Computed values

Calculations on p-type carriers in hexagonal SrZnSi [#194] with r²SCAN + spin-orbit coupling (remark: The undoped crystal's own electrons and holes change the coefficient by 10 μV/K or more up to 10²⁰ per cm³ at 300 K, up to 10²⁰ at 600 K and up to 10²¹ at 900 K, and the second set's often at heavier doping and lower temperature too. Those values, of which some even have their sign reversed, hang on the overlap, and on giving electrons and holes the same relaxation time. r2SCAN can close a real gap. HSE06 gives these bands no gap) yield a Seebeck coefficient at 300 K (doping 1e+21 per cm³) of 15 μV/K.
With r²SCAN + spin-orbit coupling, we obtain for electron carriers in aluminate sodalite Sr$_{4}$Al$_{6}$WO$_{16}$ [#217] a Seebeck coefficient at 300 K (doping 1e+18 per cm³) of -419 μV/K, a Seebeck coefficient at 300 K (doping 1e+19 per cm³) of -227 μV/K and a Seebeck coefficient at 300 K (doping 1e+20 per cm³) of -77 μV/K.
With HSE06 + spin-orbit coupling, we obtain for p-type carriers in trigonal Sr$_{2}$Zn$_{2}$O$_{2}$TeS [#156] a Seebeck coefficient at 300 K (doping 1e+18 per cm³) of 420 μV/K, a Seebeck coefficient at 300 K (doping 1e+19 per cm³) of 222 μV/K and a Seebeck coefficient at 300 K (doping 1e+20 per cm³) of 50 μV/K.
With HSE06 + spin-orbit coupling, we obtain for electron carriers in rhombohedral BaCa$_{2}$V$_{2}$O$_{8}$ [#148] (remark: The electrons are so heavy that they may hop rather than move in bands, which the calculation assumes) a Seebeck coefficient at 300 K (doping 1e+18 per cm³) of -768 μV/K, a Seebeck coefficient at 300 K (doping 1e+19 per cm³) of -569 μV/K, a Seebeck coefficient at 300 K (doping 1e+20 per cm³) of -371 μV/K and a Seebeck coefficient at 300 K (doping 1e+21 per cm³) of -174 μV/K.
With r²SCAN + spin-orbit coupling, we obtain for electron carriers in scheelite-type SrMoO$_{4}$ [#88] a Seebeck coefficient at 300 K (doping 1e+18 per cm³) of -627 μV/K, a Seebeck coefficient at 300 K (doping 1e+19 per cm³) of -430 μV/K, a Seebeck coefficient at 300 K (doping 1e+20 per cm³) of -237 μV/K and a Seebeck coefficient at 300 K (doping 1e+21 per cm³) of -82 μV/K.
With r²SCAN + spin-orbit coupling, we obtain for holes in C5H5Cs [Pnma] (remark: The holes are so heavy that they may hop rather than move in bands, which the calculation assumes) a Seebeck coefficient at 300 K (doping 1e+18 per cm³) of 805 μV/K, a Seebeck coefficient at 300 K (doping 1e+19 per cm³) of 607 μV/K, a Seebeck coefficient at 300 K (doping 1e+20 per cm³) of 408 μV/K and a Seebeck coefficient at 300 K (doping 1e+21 per cm³) of 209 μV/K.
Calculations on p-type carriers in monoclinic Sr$_{3}$MoO$_{6}$ [#14] with r²SCAN + spin-orbit coupling (remark: The holes are so heavy that they may hop rather than move in bands, which the calculation assumes) yield a Seebeck coefficient at 300 K (doping 1e+18 per cm³) of 774 μV/K, a Seebeck coefficient at 300 K (doping 1e+19 per cm³) of 575 μV/K, a Seebeck coefficient at 300 K (doping 1e+20 per cm³) of 377 μV/K and a Seebeck coefficient at 300 K (doping 1e+21 per cm³) of 178 μV/K.
Calculations on electron carriers in tetragonal KAgSe [#129] with r²SCAN + spin-orbit coupling (remark: The undoped crystal's own electrons and holes change the coefficient by 10 μV/K or more up to 10¹⁸ per cm³ at 900 K, and the second set's often at heavier doping and lower temperature too. Those values hang on the gap, and on giving electrons and holes the same relaxation time. r2SCAN usually makes a gap too narrow. HSE06 gives these bands a gap of 1.34 eV) yield a Seebeck coefficient at 300 K (doping 1e+18 per cm³) of -285 μV/K, a Seebeck coefficient at 300 K (doping 1e+19 per cm³) of -116 μV/K and a Seebeck coefficient at 300 K (doping 1e+20 per cm³) of -32 μV/K.
Calculations on electron carriers in orthorhombic Li$_{3}$BS$_{3}$ [#62] with r²SCAN + spin-orbit coupling yield a Seebeck coefficient at 300 K (doping 1e+18 per cm³) of -622 μV/K, a Seebeck coefficient at 300 K (doping 1e+19 per cm³) of -425 μV/K, a Seebeck coefficient at 300 K (doping 1e+20 per cm³) of -234 μV/K and a Seebeck coefficient at 300 K (doping 1e+21 per cm³) of -83 μV/K.
With HSE06 + spin-orbit coupling, we obtain for p-type carriers in HgIn$_{2}$S$_{4}$ thiospinel a Seebeck coefficient at 300 K (doping 1e+18 per cm³) of 705 μV/K, a Seebeck coefficient at 300 K (doping 1e+19 per cm³) of 507 μV/K, a Seebeck coefficient at 300 K (doping 1e+20 per cm³) of 309 μV/K and a Seebeck coefficient at 300 K (doping 1e+21 per cm³) of 119 μV/K.
With HSE06 + spin-orbit coupling, we obtain for p-type carriers in tetragonal NH$_{4}$GaF$_{4}$ [#140] a Seebeck coefficient at 300 K (doping 1e+21 per cm³) of 128 μV/K.
With r²SCAN + spin-orbit coupling, we obtain for electron carriers in rhombohedral La$_{2}$OSeF$_{2}$ [#166] a Seebeck coefficient at 300 K (doping 1e+18 per cm³) of -600 μV/K, a Seebeck coefficient at 300 K (doping 1e+19 per cm³) of -402 μV/K, a Seebeck coefficient at 300 K (doping 1e+20 per cm³) of -205 μV/K and a Seebeck coefficient at 300 K (doping 1e+21 per cm³) of -55 μV/K.
Calculations on electron carriers in triclinic Bi$_{3}$W$_{2}$SbO$_{12}$ [#1] with r²SCAN + spin-orbit coupling yield a Seebeck coefficient at 300 K (doping 1e+18 per cm³) of -537 μV/K, a Seebeck coefficient at 300 K (doping 1e+19 per cm³) of -340 μV/K, a Seebeck coefficient at 300 K (doping 1e+20 per cm³) of -152 μV/K and a Seebeck coefficient at 300 K (doping 1e+21 per cm³) of -37 μV/K.
Calculations on p-type carriers in orthorhombic SrO$_{2}$ [#62] with r²SCAN + spin-orbit coupling yield a Seebeck coefficient at 300 K (doping 1e+18 per cm³) of 682 μV/K, a Seebeck coefficient at 300 K (doping 1e+19 per cm³) of 484 μV/K, a Seebeck coefficient at 300 K (doping 1e+20 per cm³) of 296 μV/K and a Seebeck coefficient at 300 K (doping 1e+21 per cm³) of 146 μV/K.
Calculations on electron carriers in orthorhombic Cd$_{3}$Zn$_{2}$TeSe$_{4}$ [#44] with HSE06 + spin-orbit coupling yield a Seebeck coefficient at 300 K (doping 1e+18 per cm³) of -222 μV/K and a Seebeck coefficient at 300 K (doping 1e+19 per cm³) of -75 μV/K.
Calculations on holes in SrTe3O8 [P42/m] with r²SCAN + spin-orbit coupling yield a Seebeck coefficient at 300 K (doping 1e+18 per cm³) of 638 μV/K, a Seebeck coefficient at 300 K (doping 1e+19 per cm³) of 440 μV/K, a Seebeck coefficient at 300 K (doping 1e+20 per cm³) of 246 μV/K and a Seebeck coefficient at 300 K (doping 1e+21 per cm³) of 74 μV/K.
Calculations on electrons in PbSe [Cmcm] with r²SCAN + spin-orbit coupling (remark: The undoped crystal's own electrons and holes change the coefficient by 10 μV/K or more up to 10¹⁹ per cm³ at 900 K, and the second set's often at heavier doping and lower temperature too. Those values hang on the gap, and on giving electrons and holes the same relaxation time. r2SCAN usually makes a gap too narrow. HSE06 gives these bands a gap of 0.88 eV) yield a Seebeck coefficient at 300 K (doping 1e+18 per cm³) of -431 μV/K, a Seebeck coefficient at 300 K (doping 1e+19 per cm³) of -247 μV/K, a Seebeck coefficient at 300 K (doping 1e+20 per cm³) of -125 μV/K and a Seebeck coefficient at 300 K (doping 1e+21 per cm³) of -46 μV/K.
With HSE06 + spin-orbit coupling, we obtain for p-type carriers in tetragonal BiIn$_{2}$Te$_{4}$ [#126] a Seebeck coefficient at 300 K (doping 1e+18 per cm³) of 504 μV/K, a Seebeck coefficient at 300 K (doping 1e+19 per cm³) of 309 μV/K, a Seebeck coefficient at 300 K (doping 1e+20 per cm³) of 130 μV/K and a Seebeck coefficient at 300 K (doping 1e+21 per cm³) of 25 μV/K.
Calculations on holes in CsHSO4 [P21/c] with r²SCAN + spin-orbit coupling (remark: The holes are so heavy that they may hop rather than move in bands, which the calculation assumes) yield a Seebeck coefficient at 300 K (doping 1e+18 per cm³) of 803 μV/K, a Seebeck coefficient at 300 K (doping 1e+19 per cm³) of 604 μV/K, a Seebeck coefficient at 300 K (doping 1e+20 per cm³) of 406 μV/K and a Seebeck coefficient at 300 K (doping 1e+21 per cm³) of 210 μV/K.
Calculations on p-type carriers in β-AuSe [#12] with r²SCAN + spin-orbit coupling (remark: The undoped crystal's own electrons and holes change the coefficient by 10 μV/K or more up to 10²⁰ per cm³ at 300 K, up to 10²⁰ at 600 K and up to 10²⁰ at 900 K, and the second set's often at heavier doping and lower temperature too. Those values, of which some even have their sign reversed, hang on the overlap, and on giving electrons and holes the same relaxation time. r2SCAN can close a real gap. HSE06 gives these bands a gap of 0.15 eV) yield a Seebeck coefficient at 300 K (doping 1e+18 per cm³) of -24 μV/K, a Seebeck coefficient at 300 K (doping 1e+19 per cm³) of -14 μV/K, a Seebeck coefficient at 300 K (doping 1e+20 per cm³) of 62 μV/K and a Seebeck coefficient at 300 K (doping 1e+21 per cm³) of 38 μV/K.
Calculations on p-type carriers in tetragonal Rb$_{3}$Ta(O$_{2}$)$_{4}$ [#121] with r²SCAN + spin-orbit coupling (remark: The holes are so heavy that they may hop rather than move in bands, which the calculation assumes) yield a Seebeck coefficient at 300 K (doping 1e+18 per cm³) of 748 μV/K, a Seebeck coefficient at 300 K (doping 1e+19 per cm³) of 549 μV/K, a Seebeck coefficient at 300 K (doping 1e+20 per cm³) of 351 μV/K and a Seebeck coefficient at 300 K (doping 1e+21 per cm³) of 153 μV/K.
With HSE06 + spin-orbit coupling, we obtain for p-type carriers in β-MoGe$_{2}$ a Seebeck coefficient at 300 K (doping 1e+18 per cm³) of 2 μV/K, a Seebeck coefficient at 300 K (doping 1e+19 per cm³) of 2 μV/K, a Seebeck coefficient at 300 K (doping 1e+20 per cm³) of 3 μV/K and a Seebeck coefficient at 300 K (doping 1e+21 per cm³) of 5 μV/K.
With r²SCAN + spin-orbit coupling, we obtain for p-type carriers in monoclinic ScSi$_{4}$B$_{18}$C [#12] (remark: The undoped crystal's own electrons and holes change the coefficient by 10 μV/K or more up to 10¹⁸ per cm³ at 900 K, and the second set's often at heavier doping and lower temperature too. Those values hang on the gap, and on giving electrons and holes the same relaxation time. r2SCAN usually makes a gap too narrow) a Seebeck coefficient at 300 K (doping 1e+18 per cm³) of 572 μV/K, a Seebeck coefficient at 300 K (doping 1e+19 per cm³) of 379 μV/K, a Seebeck coefficient at 300 K (doping 1e+20 per cm³) of 207 μV/K and a Seebeck coefficient at 300 K (doping 1e+21 per cm³) of 71 μV/K.
Calculations on p-type carriers in orthorhombic ScInTe$_{3}$ [#36] with r²SCAN + spin-orbit coupling (remark: The undoped crystal's own electrons and holes change the coefficient by 10 μV/K or more up to 10¹⁸ per cm³ at 600 K and up to 10¹⁹ at 900 K, and the second set's often at heavier doping and lower temperature too. Those values hang on the gap, and on giving electrons and holes the same relaxation time. r2SCAN usually makes a gap too narrow. HSE06 gives these bands a gap of 0.86 eV) yield a Seebeck coefficient at 300 K (doping 1e+18 per cm³) of 366 μV/K, a Seebeck coefficient at 300 K (doping 1e+19 per cm³) of 183 μV/K, a Seebeck coefficient at 300 K (doping 1e+20 per cm³) of 76 μV/K and a Seebeck coefficient at 300 K (doping 1e+21 per cm³) of 19 μV/K.